Simulation summary

BaPd2As2 (barium palladium arsenide) (I4/mmm, #139)
functional: r²SCAN
mean Ba on-site force constant: 79 N/m
mean Pd on-site force constant: 84 N/m
mean As on-site force constant: 103 N/m

YScO3 (yttrium scandium oxide) (Pnma, #62)
functional: r²SCAN
mean Y on-site force constant: 217 N/m
mean Sc on-site force constant: 279 N/m
mean O on-site force constant: 176 N/m

CsBeF3 (cesium beryllium fluoride) (Pnma, #62)
functional: r²SCAN
mean Cs on-site force constant: 36 N/m
mean Be on-site force constant: 301 N/m
mean F on-site force constant: 139 N/m

AgV2O6 (P-1)
functional: r²SCAN
mean Ag on-site force constant: 177 N/m
mean V on-site force constant: 519 N/m
mean O on-site force constant: 225 N/m